Simulation summary

Task: estimate the r2SCAN meta-GGA result for ZnS [P3m1] (remark: signs depend on the cell's orientation).
Answer: piezoelectric strain coefficient (d15) -2.3 pC/N, piezoelectric strain coefficient (d22) -0.6 pC/N, piezoelectric strain coefficient (d31) -0.8 pC/N and piezoelectric strain coefficient (d33) 1.6 pC/N

Task: estimate the r2SCAN+rVV10 and PBEsol+U result for MnTe [F-43m, No. 216] (remark: signs depend on the cell's orientation).
Answer: piezoelectric strain coefficient (d14) 1.9 pC/N